First-principles data

1. Ti9C2N4 in P-3c1: r²SCAN bulk modulus 230 GPa
2. α-dicobalt silicide: r²SCAN bulk modulus 235 GPa
3. PbS₆Zn₅ in C2/m, No. 12: r2SCAN+rVV10 bulk modulus 64 GPa
4. AgPt₃Sr₄ in Pmm2, No. 25: r²SCAN bulk modulus 50 GPa
5. O₉Sr₂Ta₅ in P4/mmm, No. 123: r²SCAN bulk modulus 213 GPa
6. C₇Ti₃W₄ in P6₃/mmc, No. 194: r²SCAN bulk modulus 341 GPa
7. TaTi₂W₃ in Cmmm, No. 65: EAM (force field) bulk modulus 225 GPa
8. Ba3MgRh2O9 in P63/mmc: r²SCAN bulk modulus 117 GPa
9. FN₂Ti₂ in I4/mmm, No. 139: r²SCAN bulk modulus 223 GPa
10. AuNb₅ in P1̄, No. 2: GGA-PBEsol bulk modulus 191 GPa
11. AlTm in Pbcm, No. 57: r²SCAN bulk modulus 72 GPa
12. As₄Ca₃Pd₂Zn₂ in P3̄m1, No. 164: r²SCAN bulk modulus 72 GPa
13. N₁₂Zr₁₁ in R3̄m, No. 166: r²SCAN bulk modulus 230 GPa
14. C₆N₆PtZn in Fm3̄m, No. 225: r²SCAN bulk modulus 58 GPa
15. Mo₄Pd₄V₇W in I4mm, No. 107: GGA-PBEsol bulk modulus 227 GPa
16. Ge₂Ni₂PtRh in P4mm, No. 99: r²SCAN bulk modulus 208 GPa
17. HgMgSeTe in R3m, No. 160: r2SCAN+rVV10 bulk modulus 44 GPa
18. BaCa4Ag5 in P4/mmm: r²SCAN bulk modulus 37 GPa
19. BaO₆PbTi₂ in I4mm, No. 107: r²SCAN bulk modulus 89 GPa
20. NY₃Zn in Cmcm, No. 63: r²SCAN bulk modulus 80 GPa
21. Ca₂Pt₆Si₃ in P6̄2m, No. 189: r²SCAN bulk modulus 147 GPa
22. Nb2AlC MAX phase in P63/mmc: r2SCANh bulk modulus 187 GPa; vs measured: bulk modulus 165 GPa (sound velocities)
23. Ag₂LiSb in Pmmn, No. 59: r²SCAN bulk modulus 61 GPa
24. Ca2NiPtIn4 in Amm2: GGA-PBEsol bulk modulus 71 GPa